Computed values

We ran r2SCAN+U on OsCoSr₂O₆ [P-1, No. 2] and found that its density of states at the Fermi energy is 0.15 per eV per atom.

When Cs2Rb2RuO4 [C2/m] is calculated with r2SCAN meta-GGA, the average Cs Bader charge is 0.81 e, the average Rb Bader charge is 0.82 e, the average Ru Bader charge is 1.41 e and the average O Bader charge is -1.17 e.

When Si(NH₃)₂F₄·2NH₃ [Cmce, No. 64] is calculated with r2SCAN+rVV10, the formation energy per atom is -1.17 eV per atom.

We ran r2SCAN shifted to the HSE06 gap on PuCoPb₂O₈ [P2/m, No. 10] and found that its calculated absorption onset relative to the band gap is 0.32 eV, its direct absorption onset at α = 10 μm⁻¹ is 3.16 eV, its direct contribution to the absorption coefficient at 589 nm is 0.00 per μm and its ideal solar cell efficiency for a 0.5 μm thick absorber with direct absorption only is 8.2 %.

When Sc₃Ga₂N₅ [C2/m, No. 12] (under biaxial strain of +1% in the (010) plane) is calculated with r2SCAN meta-GGA, the calculated VBM–CBM gap is 1.51 eV.

We ran r2SCAN+rVV10 on AlSiAsS [P3m1, No. 156] and found that its average phonon frequency of the Al atoms is 306 cm^-1, its average phonon frequency of the Si atoms is 339 cm^-1, its average phonon frequency of the As atoms is 169 cm^-1 and its average phonon frequency of the S atoms is 254 cm^-1.

When Al₂ZnSeTe₃ [P1, No. 1] (under uniaxial strain of -0.75% in the [001] direction) is calculated with vdW-DF-C09, the elastic strain energy is 0.253 meV/atom and the uniaxial stress σ (positive in tension) is -0.383 GPa.

When Fe on the In site in wolframite indium niobate (substitution level 1/4) is calculated with r2SCAN50, the calculated maximum gap around the Fermi energy is 7.892 eV, the calculated gap between the highest occupied and lowest unoccupied levels is 7.892 eV, the total spin magnetic moment of the cell is 5 Bohr magnetons and the highest spin magnetic moment among all atomic sites is 4.457 Bohr magnetons.

When Ru₄NbTaTi₂ [P4/mmm, No. 123] is calculated with rev-vdW-DF2, the atomic volume is 15.1 Å³ per atom.

We ran r2SCAN+rVV10 on ZnN₂H₆Cl₂ [Ima2, No. 46] and found that its conduction-band effective mass is 0.42 mₑ.

We ran SevenNet-0 (machine-learned potential) on Sb₆O₈S [R-3, No. 148] and found that its formation energy per atom is -1.21 eV per atom.

We ran r2SCAN+rVV10 on InCd₂AgS₄ [I-42m, No. 121] and found that its conduction-band effective mass is 0.15 mₑ.

We ran HSE06, intrinsic part, bands filled at 300 K on Ge₂Se [Cmcm, No. 63] and found that its spin Hall conductivity (HSE06) is 19 ħ/e S/cm and its collinear spin Hall conductivity from HSE06 with spins parallel to the spin current is 20 ħ/e S/cm.

We ran r2SCAN+U on V₂SrO₅ [Pmmn, No. 59] and found that its specific heat at constant volume at 298 K is 0.551 J g⁻¹ K⁻¹.

When Nb₃YS₆ [P6₃/mcm, No. 193] is calculated with r2SCAN meta-GGA, the Y 4d PDOS per atom integrated over occupied states is 1.7, the Nb 4d PDOS per atom integrated over occupied states is 4.2, the S 3p PDOS per atom integrated over occupied states is 4.5 and the occupied S 3p band centre relative to the VBM is -4.37 eV.

We ran r2SCAN meta-GGA on GaRh₅Ca₂Si₂ [P4/mbm, No. 127] and found that its Re(ε) at 633 nm is 1.9 and its imaginary part of the relative permittivity at 633 nm is 18.

We ran r2SCAN meta-GGA on NiCo₃Si₄ [Pm, No. 6] and found that its atomic volume is 11.5 Å³ per atom.

When amorphous Si₀.₇₈B₀.₂₂O₁.₅₇N₀.₂₁ is calculated with r2SCAN with HSE06's shift (remark: a learned potential made the glass), the calculated Tauc-plot optical bandgap is 6.666 eV and the index of refraction at 633 nm is 1.506.

We ran r2SCAN meta-GGA on TlPr [Pm-3m, No. 221] and found that its temperature coefficient of resistance (TCR) at 300 K is 0.34 % per K, its electrical resistivity at 77 K is 8.5 μΩ-cm, its ρ_wire (8 nm, 300 K, best of three axes) is 76 μΩ-cm, its current-weighted carrier mean free path ℓ (300 K) is 11 nm, its transport relaxation time τtr (Drude model, 300 K) is 11 fs and its electronic thermal conductivity κe at 300 K estimated using the Wiedemann-Franz law is 19 W/(m K).

We ran r2SCAN+rVV10 shifted to the HSE06 gap on anti-CdCl2-type cesium oxide [R-3m, No. 166] and found that its refractive index perpendicular to the c axis at 589 nm is 2.16 and its real part of the refractive index for E ∥ c at 589 nm is 2.14.

We ran r2SCAN meta-GGA on KTcO(AsO4) [Pna21] and found that its net magnetization is 0.00 Bohr magnetons per atom.

When UO₂ (uranium dioxide) [Fm-3m, No. 225] is calculated with HSE06 hybrid DFT, the calculated minimum direct band gap is 2.44 eV. Experimentally, it has a band gap of 1.87 eV (approximate value).

When ZnAu₃Sr₄ [Pmm2, No. 25] is calculated with r2SCAN meta-GGA, the 450 nm reflectance is 40 %, the 550 nm reflectance is 56 %, the 633 nm reflectance is 66 % and the 650 nm reflectance is 68 %.

We ran DFT (PBEsol) on AlRu₂Hf [R-3m, No. 166] and found that its formation energy per atom is -0.70 eV per atom.